Computed values

Within PET-OMat-S (machine-learned potential), trigonal Cu3Ag2Co3 (space group P3m1) is found to have a unit cell volume (Z = 1) of 104.8 Å³ and a volume per atom of 13.10 Å³. Within PBEsol, hexagonal GaLiLa (space group P6_3/mmc) is found to have a unit cell volume (Z = 2) of 134.0 Å³. Within LDA, hexagonal WNiP2 (space group P6_3/mmc) is found to have a unit cell volume of 104.2 Å³ and a number of formula units Z of 2. RhCuZn2 (space group P4/mmm) was studied in r²SCAN, where its unit cell volume (Z = 1) equals 51.56 Å³ and its volume per atom equals 12.89 Å³. Within r2SCAN+rVV10, hexagonal Bi2Ge2Te5 is found to have a unit cell volume of 280.4 Å³ and a number of atoms in the cell of 9. trigonal MgPbCaTe3 (space group P3m1) was studied in r2SCAN+rVV10, where its unit cell volume (6 atoms) equals 184.9 Å³. Within r²SCAN, monoclinic SnZn2Au8 (space group C2/m) is found to have a unit cell volume of 386.7 Å³ and a number of formula units Z of 2. Within vdW-DF3-opt2, tetragonal CsO2 (space group I4/mmm) is found to have a unit cell volume (Z = 2) of 135.2 Å³.